Calculations on MnPdAu2 (I-4m2) with r2SCAN yield a formation energy from the elements of -0.3 eV/atom.
With HSE06 with spin–orbit coupling, we obtain for CdZnSe2 (P-4m2) an undoped Seebeck coefficient at 900 K of -697 μV/K.
With LDA, we obtain for rhombohedral TiSnPtS6 (R3) a formation energy from the elements of -0.8 eV/atom.
Calculations on triclinic C8H18N2O12Se2V2 (P-1) with r²SCAN+U+rVV10 yield a magnitude of CQ(V) of 4.25 MHz, a highest V NQR frequency of 0.906 MHz, a main component Vzz of the EFG tensor at Se of -34.4 ×10²¹ V/m² and an EFG asymmetry parameter η at the Se site of 0.10.
Calculations on a F–Mg defect pair (FO–MgZn) in ZnO (zinc monoxide) with r2SCAN yield an energy of the lowest-lying structure found with net charge +1 and pair distance 3.23 Å, referenced to the closest pair of 0.03 eV, an energy of the lowest-lying structure found with net charge +1 and pair distance 3.79 Å, referenced to the closest pair of 0.03 eV and an energy of the lowest-lying structure found with net charge +1 and pair distance 4.57 Å, referenced to the closest pair of 0.04 eV.
Calculations on trigonal CaLa (P-3m1) with r2SCAN yield a ρλ product along the least favorable axis of 36.7 ×10⁻¹⁶ Ω m² and a transport spin polarization Pt of 25 %.
With r²SCAN+rVV10, we obtain for cubic SnTe (100) on a hexagonal MnTe (10-10) substrate an ideal work of separation of 0.279 J/m^2, a shortest interatomic distance across the interface of 3.61 angstrom and an interface dipole barrier of -0.164 eV.
Calculations on Si vacancy in GeSiS4 (I-4) (in the growth that favours it most) with r²SCAN with HSE06 band edges (remark: further charges may be stable) yield a formation energy with the Fermi level at midgap of 1.87 eV.
With r²SCAN+rVV10, we obtain for monoclinic Ga3PTe3 (Cm) a bulk modulus B of 46.0 GPa.
Calculations on the tetragonal KTlCl4(001) surface (I41/a) (11.3 Å thick film) with r2SCAN yield a surface electron affinity χ of 5.1 eV.
Calculations on tetragonal ScMg3Zn4 (I4/mmm) with r2SCAN yield a magnitude of CQ(Zn) of 4.06 MHz and a highest Zn NQR frequency of 1.21 MHz.
Calculations on orthorhombic Rb3Fe2S4 (Pnma) (calculated at 300 K) with r²SCAN+rVV10 yield a cutoff frequency for 50% of the phonon heat transport in 100 nm grains of 33 cm-1 and a cutoff frequency for 90% of the phonon heat transport in 100 nm grains of 120 cm-1.